DFT results

When Si: silicon with 1 C, 1 O and 2 Si added, structure e57003 is calculated with PBEsol, the energy referenced to the starting point is -0.69 eV.
When TiN: the TiN(001) surface with 1 Hf, 1 N and 2 H added, structure a74be2 is calculated with r²SCAN, the energy referenced to the starting point is -0.43 eV.
We ran PBEsol on BN: monolayer hexagonal BN with 2 C and 1 Si added, and 1 B and 1 N removed, structure 67250f and found that its energy referenced to the starting point is -0.25 eV.
When HfO2: polar orthorhombic HfO2 with 1 Al, 1 La and 1 O added, and 2 Hf removed, in charge state −2, structure 74b6f4 is calculated with PBEsol, the energy referenced to the starting point is -0.31 eV.
We ran r²SCAN on Ge: germanium with 1 As added and 2 Ge removed, in charge state +1, structure 04aa50 and found that its energy referenced to the starting point is -0.55 eV.
When GaSb: GaSb with 2 Si added, and 1 Ga and 2 Sb removed, in charge state −2, structure d56650 is calculated with PBEsol, the energy referenced to the starting point is -0.85 eV.
We ran r²SCAN on In2O3: In2O3 with 1 N and 2 Sn added, and 2 In removed, in charge state +1, structure 8936e6 and found that its energy referenced to the starting point is -0.16 eV.
We ran PBEsol on GaN: GaN with 1 In, 2 N and 1 Si added, and 2 Ga removed, in charge state +1, structure d4c79b and found that its energy referenced to the starting point is -2.60 eV.
When SiC: 4H-SiC with 1 C, 1 N and 1 O added, and 2 Si removed, structure 2b5a32 is calculated with PBEsol, the energy referenced to the starting point is -14.75 eV.
When AlN: AlN with 2 Ge added, and 2 Al and 1 N removed, in charge state +1, structure 4d89af is calculated with PBEsol, the energy referenced to the starting point is -1.28 eV.
We ran PBEsol on C: diamond with 1 S, 2 Si and 1 H added, and 3 C removed, in charge state −1, structure 457a9f and found that its energy referenced to the starting point is -0.87 eV.
When MgO: MgO with 2 B, 1 C and 2 O added, and 2 Mg removed, structure 73b293 is calculated with PBEsol, the energy referenced to the starting point is -11.98 eV.
We ran PBEsol on Al2O3: α-Al2O3 with 1 Hf, 2 O and 1 H added, and 1 Al removed, in charge state +2, structure 185eae and found that its energy referenced to the starting point is -1.20 eV.
When Ru: the Ru(0001) surface with 1 F and 2 Ru added, structure 92f9d5 is calculated with r²SCAN, the energy referenced to the starting point is -0.78 eV.
When InP: InP with 1 P, 1 Si, 1 Zn and 1 H added, and 2 In removed, structure af2189 is calculated with PBEsol, the energy referenced to the starting point is -0.47 eV.
When MoS2: monolayer MoS2 with 1 H added and 3 Mo removed, structure d930fa is calculated with PBEsol, the energy referenced to the starting point is -1.78 eV.
We ran PBEsol on SiO2: α-quartz with 1 O and 1 P added, and 1 Si removed, in charge state +1, structure 46b36d and found that its energy referenced to the starting point is -2.32 eV.
We ran r²SCAN on InAs: the InAs(110) surface with 1 O and 2 S added, structure 2c2626 and found that its energy referenced to the starting point is -3.34 eV.
We ran r²SCAN on MoSe2: monolayer MoSe2 with 3 O and 1 H added, and 1 Se removed, structure 31750a and found that its energy referenced to the starting point is -0.41 eV.